First-principles data

formula  space group  functional  result
ZnHg7Se4Te4  P3m1  Stillinger-Weber (force field)  unit cell volume (16 atoms) 481.1 Å³; volume per atom 30.07 Å³
tetragonal As1 Ba1 Pt2  I-42d, no. 122  r2SCAN meta-GGA  unit cell volume (Z = 4) 442.4 Å³
Ca2PdPtO6  P312  r2SCAN meta-GGA  unit cell volume 136.4 Å³; number of formula units Z 1
open-framework silicon (Si24)  -  GGA-PBE  unit cell volume 526.9 Å³; number of atoms in the cell 24
tetragonal Ag1 Zn3 Zr4  P4/mmm, no. 123  r2SCAN meta-GGA  unit cell volume 151.0 Å³; number of atoms in the cell 8; volume per atom 18.87 Å³
monoclinic As2 Ca6 S3  C2/m, no. 12  r2SCAN+rVV10  unit cell volume 596.2 Å³; number of formula units Z 2
RuCu3Al8  C222  GGA-PBEsol  unit cell volume (Z = 2) 354.6 Å³; volume per atom 14.78 Å³
ScAlP  P4/nmm  r2SCAN+rVV10  unit cell volume (Z = 26) 1383 Å³
cubic O6 Ra2 Ta1 Y1  Fm-3m, no. 225  r2SCAN meta-GGA  unit cell volume (Z = 4) 622.4 Å³; volume per atom 15.56 Å³
tetragonal Be1 Cu1 O2  P-4m2, no. 115  r2SCAN+U  unit cell volume 69.68 Å³; number of atoms in the cell 8; volume per atom 8.710 Å³
tetragonal barium peroxide  -  GGA-PBE  unit cell volume 101.9 Å³; number of formula units Z 2; volume per atom 16.98 Å³
orthorhombic Al1 Cu1 S1 Te1  I212121, no. 24  optPBE-vdW  unit cell volume 375.9 Å³; number of formula units Z 4